crystal; symmetry; system; functional; remark; result
Cs2Rb2OIBr; I4mm, no. 107; -; mBEEF; doubtful; m_h* (harmonic average over directions) 1.682 m_e
BaSrAl4O8; P-31m; -; DFT-PBEsol; -; "m_h* (harmonic average over directions) 2.165 m_e; Hill shear modulus 50.00 GPa; VRH Young's modulus 129.0 GPa; stiffness matrix element C11 189.9 GPa; stiffness matrix element C12 92.10 GPa; stiffness matrix element C13 55.95 GPa"
Al4GeSiO10; Amm2, no. 38; -; r2SCAN+D3(BJ); -; m_h* (harmonic average over directions) 2.093 m_e
LiSeAsS; Cm; +1% biaxial strain in the (100) plane; PBEsol+D3(BJ); doubtful; m_h* (harmonic average over directions) 0.340 m_e
Cs3Rb3Cl2Br4; C2, no. 5; -; DFT (LDA); doubtful; m_h* (harmonic average over directions) 1.760 m_e
Sr2BiTaO6; R-3, no. 148; -; SG4; -; m_h* (harmonic average over directions) 0.472 m_e
LiIrTe2; P-3m1; -; r2SCAN+D3(BJ)-ATM; doubtful: the gap is so narrow that the bands may be inverted; m_h* (harmonic average over directions) 0.317 m_e
NpI3; P63/m; -; DFT-HSE06; doubtful; m_h* (harmonic average over directions) 0.753 m_e
Ba2AuO2Br; R-3m, no. 166; -; vdW-DF; doubtful; m_h* (harmonic average over directions) 4.211 m_e
Na2ScSbSe2S2; P2/m, no. 10; -; optPBE-vdW; -; m_h* (harmonic average over directions) 0.391 m_e
GaBN2; P-4m2, no. 115; -; SCAN; -; m_h* (harmonic average over directions) 0.531 m_e
Be4Se3S; I4mm; -; r2SCAN+D3(BJ); -; "m_h* (harmonic average over directions) 0.517 m_e; Γ-point frequency of the computational cell's topmost phonon branch 650.0 1/cm; energy relative to the composition-weighted average of BeSe and BeS in their P4/nmm forms 3.431 meV atom⁻¹"
HgZn4S5; I-4m2, no. 119; -; DFT-r2SCAN; -; m_h* (harmonic average over directions) 0.399 m_e
MgAu2GeS2Se2; C2, no. 5; -; r2SCAN+D3(BJ); -; m_h* (harmonic average over directions) 0.410 m_e
CsSnI3; R3m, no. 160; -; optB86b-vdW; doubtful: the k-mesh, or the interpolation on it, may be too coarse; m_h* (harmonic average over directions) 0.068 m_e
Ta2MoO8; Cmm2, no. 35; +6.75% shear deformation between [010] and [001]; DFT-PBEsol; doubtful: the cells may differ in a second way, such as a distortion that only some of them made, so their differences needn't come from the stated change; "m_h* (harmonic average over directions) 2.421 m_e; E_strained − E_unstrained 10.62 meV atom⁻¹"